film of TaB2(10-11) on WSe2(0001) / r2SCAN+rVV10 / shortest distance across 2.87 Å / interface dipole 0.33 eV
Sr3Ca4Au4 (space group Immm) / DFT (r2SCAN) / colour CIELAB (L*) 87 / colour CIELAB (a*) 0.00 / colour CIELAB (b*) 6 / colour CIELAB (C*) 6
Ba2GaNbO6 (space group Fm-3m), Dy_Ba defect, under the most favorable growth conditions for the defect / r2SCAN with HSE06 band edges (remark: further charges may be stable) / formation energy with Fermi level in mid gap 0.72 eV
skutterudite CeRu4As12, T = 600 K / DFT (r2SCAN) / frequency below which heat is carried (50%) 81 cm-1 / frequency below which heat is carried (90%) 183 cm-1
BaSrS2 (space group P4/mmm) / r2SCAN+rVV10 / bulk over shear modulus 1.65 / longitudinal sound speed 4.76 km/s / transverse sound speed 2.76 km/s / mean sound speed 3.06 km/s / Debye temperature 293 K / minimum lattice thermal conductivity 0.59 W/(m K)
Mg6Pd (space group Cmcm) / DFT (r2SCAN) / absorption of a small sphere in water (400 to 700 nm) 11 μm²/μm³ / absorption of a small sphere in water (700 to 1350 nm) 2.2 μm²/μm³
W3MoS5Se3 (space group P3m1), uniaxial [11-20] strain of +1.6%, laterally clamped / rVV10 / lowest optical phonon at the zone centre (negative if imaginary) 14.61 cm⁻¹
BTe (space group R-3m) / r2SCAN+rVV10 / rms displacement along one axis at 298 K (B) 0.089 Å / rms displacement along one axis at 298 K (Te) 0.081 Å
Co4Pd3Ni3 (space group P3m1) / EAM (force field) (remark: without LO-TO splitting) / highest zone-center phonon 301 cm-1
PtSBr2 (space group P2_1/m), (100)-plane biaxial strain: -1% / r2SCAN+rVV10 / lowest optical phonon at the zone centre (negative if imaginary) 35.74 cm⁻¹
TaMnGe(10-11) surface (space group P-62m) / DFT (r2SCAN) / surface energy 2.20 J/m2
Y8As3PSe4 (space group R-3m) / DFT (r2SCAN) / formation energy -2.00 eV/atom